First-principles data

formula; space group; case; theory; remark; result
C2CdHgO6; C2/c; -; r²SCAN; -; "convex hull distance ΔE_hull 26 meV atom⁻¹; atomisation energy per atom 4.62 eV per atom; theoretical density 5.93 g cm⁻³; SOC-corrected formation energy -1.233 eV per atom"
CHfTi2; Cmmm; (100)-oriented surface, t_film = 4.6 Å; r²SCAN+SOC; -; electron work function 3.99 eV
CsS2Ti; R3m; -; GGA-PBEsol; -; calculated band-gap energy 0.00 eV
Ag3VSe2S2; Cmm2; -; r²SCAN+rVV10; -; "n(S 3p) per atom summed over filled states 4.7; S 3p-band center vs. VBM (occupied states) -3.62 eV"
Zr2Rh3Pd3; Pmmm; -; r²SCAN; -; mean atomic volume 15.6 Å^3/atom
CdSnO3 (cadmium metastannate); Pnma; -; r²SCAN; -; mh* (harmonic average over directions) 1.955 m_0
Cl5FIn2Zr; I4mm; -; HSE; -; "calculated minimum direct energy gap 3.56 eV; calculated Eg (with SOC) 3.38 eV"
Ca4Ag2InGa; R-3m; Hg substituting for Ga, 1 in 4; optB88-vdW; -; DOS within ~0.4 eV of EF 0.644 states/eV per atom
Ba2O2SeTeZn2; P3m1; -; GGA-PBEsol; without LO-TO splitting; maximum zone-center phonon frequency (no LO-TO splitting) 570 1/cm
Hg3STe2; Cmc2_1; -; GW (G0W0@HSE06); -; calculated band-gap energy 0.13 eV
C6H8FNTe2; P4_1; -; rVV10; -; mh* (harmonic average over directions) 1.828 m_0
CoHoSi; Pnma; -; r²SCAN; metallic, and in good metals electrons carry most of the heat; "K/G 1.60; longitudinal speed of sound 4.67 km s⁻¹; transverse wave speed cT 2.73 km s⁻¹; mean sound velocity vm 3.03 km s⁻¹; Debye temperature θD 355 K; κ_min 0.87 W/m·K"
CuSbSn; P3m1; (11-20)-oriented surface, t_film = 8.1 Å; HSE; -; electron work function 4.41 eV
NiIr3; Imm2; -; r²SCAN; -; "C_abs/V of a small sphere in water (400–700 nm) 8.5 μm²/μm³; C_abs/V of a small sphere in water (700–1350 nm) 2.8 μm²/μm³"
zirconium nitride (100)/molybdenum disilicide (001); -; -; r²SCAN+rVV10; -; "work of separation per unit area 2.97 J/m^2; closest atomic contact across the interface 1.85 Å; contact potential -2.43 eV"
BiTeBr (bismuth tellurobromide); P6_3mc; -; r²SCAN+rVV10 shifted to the HSE06 gap; -; "RI at 589 nm (polarization ⊥ c) 3.90; c-axis refractive index at 589 nm 3.40"
Al5As3B3Bi5; R3m; -; HSE; -; calculated band-gap energy 0.00 eV
diindium pentatelluride(I); Cc; -; QSGW; -; calculated band-gap energy 1.52 eV
CaGa2Te4; I422; -; r²SCAN+rVV10; -; E_f -0.79 eV per atom
BaAl4S7; Pmn21; interstitial S; r²SCAN with HSE06 band edges; -; "ZPL position for hole capture by a center of charge -2 2.47 eV; structural relaxation energy after a defect of charge -2 captures a hole 1.03 eV; PL peak position for radiative hole capture by the -2 charge state 1.44 eV; photoluminescence linewidth at 300 K for recombination of a valence-band hole with the defect in charge state -2 0.56 eV"
Cu3Sn; Pm-3m; -; rev-vdW-DF2; -; "DOS within ~0.2 eV of EF 0.298 states/eV per atom; mean Fermi speed 10.74 10⁵ m/s"
Au2BaGaGe; P4/nmm; -; r²SCAN; -; "Drude plasma frequency 4.56 eV; r.m.s. Fermi speed 6.34 ×10⁵ m/s; ρ0 × λ 16.0 ×10⁻¹⁶ Ω m²; minimum plasma energy ħω_p 3.89 eV; maximum plasma frequency 4.86 eV; ρ0λ along the best axis 13.5 ×10⁻¹⁶ Ω m²"
Br4CuIn; I-4; -; GGA-PBEsol; doubtful; mh* (harmonic average over directions) 1.603 m_0
B4CuLu2O10; P2_1/c; -; r²SCAN; -; "∂Eg/∂p -7.4 meV/GPa; calculated band gap volume deformation potential 1.53 eV; calculated slope of the minimum direct gap vs. ln(V/V0) 1.48 eV; normalized volume derivative of the magnetic moment, (V/M)(dM/dV) 0.09; bulk modulus 207 GPa"
CdCsF5K2; Immm; -; GGA-PBEsol; -; mean atomic volume 19.3 Å^3/atom
Cl5P4S6Ta; P-1; -; r²SCAN+rVV10 shifted to the HSE06 gap; -; "zero-frequency electronic refractive index 2.26; ion-clamped dielectric constant 5.10; real refractive index (589 nm) 2.39; double refraction at long wavelengths 0.200; birefringence Δn at 589 nm 0.242; Abbe number (νd) 12"
AlZn3; R-3m; -; GGA-PBEsol; -; mean atomic volume 14.8 Å^3/atom
As2Ba2Cr3O2; I4/mmm; -; r²SCAN; -; mean atomic volume 19.2 Å^3/atom
C2GaMn4Zn; P-6m2; -; r²SCAN; -; E_f -0.13 eV per atom
IrLa2Rh3Si4; P-4m2; Ir-193 Moessbauer spectrometry; r²SCAN; -; isomeric shift of iridium referred to Ir metal 0.19 mm/s
CdNa2S4U; P2/m; -; r²SCAN shifted to the HSE06 gap; -; "calculated absorption edge offset above Eg 0.37 eV; absorption threshold for vertical transitions at α = 10 μm⁻¹ 3.31 eV; α_direct at λ = 589 nm 0.00 per μm; ideal solar conversion efficiency of a 0.5 micron thick PV cell without phonon-assisted absorption 5.3 %"
InSe3; P1; Br on Se's site, site 1a at 0.56 0.9 0.86, in the growth that favours it most; r²SCAN+rVV10 with HSE06 band edges; -; ΔHf (EF = E_VBM + Eg/2) 1.19 eV